Computed values

| formula | space group | case | functional | remark | result |
|---|---|---|---|---|---|
| BaMg₂O₃ | Immm, orthorhombic | biaxially strained by -0.75% in the (010) plane | DFT-r2SCAN | - | calculated band gap E_g 3.75 eV |
| Co4Cu5Ni | P2/m | - | EAM (force field) | - | volume 11.4 Å^3/atom |
| BaCaGa4O8 | Imm2 | Ga vacancy | r²SCAN with HSE06 band edges | - | (2−/−) charge transition level above the VBM 2.84 eV; (2−/−) charge transition level below the CBM 2.08 eV; (3−/2−) charge transition level above the VBM 3.16 eV; (3−/2−) charge transition level below the CBM 1.76 eV |
| Rb₃K₂NpS₆ | C2/m, monoclinic | - | r²SCAN+rVV10 | - | EFG tensor eigenvalue V_zz for K 1.63 ×10²¹ V/m²; electric field gradient asymmetry η at the potassium nucleus 0.24; K NQCC (absolute value) 2.38 MHz; highest zero-field quadrupole resonance frequency of the K nuclei 1.20 MHz |
| K2B2S7 | C2/c | at 300 K | DFT-r2SCAN | - | third- to second-order force ratio F_3/F_2 in percent at classical thermal displacements 16; four-phonon share of heat-carrying phonon scattering in per cent 12; coherences' conductivity κ_C as a percentage of total lattice thermal conductivity 16 |
| cubic FeCo(110) on an orthorhombic MoP₂(111) substrate | - | - | r²SCAN+rVV10 | - | interfacial work of separation 3.36 J/m²; shortest nearest-neighbor distance across the interface 2.22 Å; work function of FeCo minus that of MoP₂ 0.11 eV |
| Ca₂CuZn₂P₃ | P6₃/mmc, hexagonal | vacant phosphorus site, 4f position, fractional coordinates 1/3, 2/3, 0.07, growth conditions that best promote this defect | r²SCAN with HSE06 band edges | - | formation energy (charge +1, Fermi level at VBM) 1.65 eV; formation energy (charge -1, Fermi level at VBM) 2.93 eV |
| Ag₂HfCl₆ | P3̄1m, trigonal | - | r²SCAN+rVV10 shifted to the HSE06 gap | - | optical absorption edge at 1 μm⁻¹ (direct transitions only) 4.13 eV; calculated excess of the optical onset over the energy gap 0.11 eV; optical absorption edge at 10 μm⁻¹ (direct transitions only) 4.24 eV; direct absorption coefficient at 589 nm 0.00 per μm; ideal PCE at 0.5 μm absorber thickness (direct transitions only) 0.0 % |
| Rb₄VF₆ | R3̄c, rhombohedral | - | r²SCAN+U | - | EFG tensor eigenvalue V_zz for V 0.102 ×10²¹ V/m²; electric field gradient asymmetry η at the vanadium nucleus 0.00; V NQCC (absolute value) 0.128 MHz; highest zero-field quadrupole resonance frequency of the V nuclei 0.027 MHz; EFG tensor eigenvalue V_zz for F 4.14 ×10²¹ V/m²; electric field gradient asymmetry η at the fluorine nucleus 0.16 |
| SrMgAmRuO₆ | Pc, monoclinic | - | DFT-r2SCAN | - | site-resolved magnetic moment (Am) 5.32 μ_B; site-resolved magnetic moment (Ru) -1.49 μ_B |
| orthorhombic CaH₂(011) on top of cubic AgCl(100) | - | - | r²SCAN+rVV10 with HSE06 band edges | - | band offset VBM(CaH₂) − VBM(AgCl) 0.01 eV; band offset CBM(CaH₂) − CBM(AgCl) 1.78 eV |
| GaAs₃O₉ | Cc, monoclinic | - | DFT-r2SCAN | - | maximum longitudinal piezoelectric modulus e 0.21 C m⁻²; maximum d_33 over all directions 2.6 pC/N; largest piezoelectric shear constant d 4.8 pC/N; hydrostatic piezoelectric strain coefficient (magnitude) 1.0 pC/N; highest longitudinal piezoelectric coefficient g 40.4 mV m/N; largest squared electromechanical coupling coefficient for thickness vibration 0.6 % |
| BaScMg₂ | P4/mmm, tetragonal | - | DFT-r2SCAN | - | worst-axis resistivity scaling figure of merit ρ_0 × λ 23.7 ×10⁻¹⁶ Ω m²; current spin polarisation P -10 % |
| ZrTiW₄ | F4̄3m, cubic | - | DFT-r2SCAN | - | interband part of Im ε(ω) at a photon energy of 3 eV 20; interband part of Im ε(ω) at a photon energy of 5 eV 14 |
| Ga(SH)S | Pna2₁, orthorhombic | - | DFT-r2SCAN | - | normalized first moment of the occupied S 3p projected density of states about the VBM -2.52 eV |
| K₃YPu₂Te₆ | C2/m, monoclinic | - | r²SCAN+rVV10 | - | calculated band gap E_g 0.89 eV |
| Ru₂Ni₃Al₅ | Cmmm, orthorhombic | - | MACE-MPA-0 (machine-learned potential) | - | Voigt–Reuss–Hill shear modulus 90.53 GPa; modulus of elasticity (Hill average) 233.2 GPa; VRH Poisson's ratio 0.288; longitudinal acoustic velocity (polycrystalline average) 6.726 km/s; transverse sound velocity v_t of the polycrystalline aggregate 3.671 km/s; Debye characteristic temperature from elastic data 522.7 K |
| cubic perovskite BaNbO₃ | - | - | optB88-vdW | doubtful | DOS within ~0.4 eV of E_F 0.295 states/eV per atom |
| Ca₄GeP₄ | P4₂/nmc, tetragonal | n-type carriers | r²SCAN with spin–orbit coupling | The undoped crystal's own electrons and holes change the coefficient by 10 μV/K or more up to 10¹⁸ per cm³ at 600 K and up to 10¹⁹ at 900 K, and the second set's often at heavier doping and lower temperature too. Those values hang on the gap, and on giving electrons and holes the same relaxation time. r2SCAN usually makes a gap too narrow. HSE06 gives these bands a gap of 0.79 eV | max. power factor/τ (T = 300 K) 3.2 ×10¹⁰ W/(m K² s); max. power factor/τ (T = 600 K) 8.7 ×10¹⁰ W/(m K² s); max. power factor/τ (T = 900 K) 15 ×10¹⁰ W/(m K² s) |
| NaScNp₂O₈ | Cmmm, orthorhombic | - | r²SCAN+U | - | net magnetic moment μ 0.00 μB/atom |
| TiNb₄ | Fmmm, orthorhombic | - | DFT-r2SCAN | - | net magnetic moment μ 0.00 μB/atom |
| AuAl | P2₁/m, monoclinic | under uniaxial strain of +1% in the [001] direction | HISS | - | volume 16.9 Å^3/atom |
| Na3As-type rubidium antimonide | - | vacant antimony site | r²SCAN+rVV10 with HSE06 band edges | further charges may be stable | ZPL position for electron capture by a center of charge +2 0.44 eV; reorganisation energy λ for electron capture by a centre of charge +2 0.14 eV; PL band maximum ħω_max for radiative capture of a CBM electron in charge state +2 0.31 eV; emission bandwidth at room temperature for electron capture by a center of charge +2 0.20 eV |
| CdScIO6 | P-31c | - | DFT-r2SCAN | - | formation enthalpy -1.55 eV per atom |